Calculated properties

Calculations on Nb3TeI6Br [No. 156] with r2SCAN+rVV10 yield a ΔEf of -0.7 eV atom⁻¹.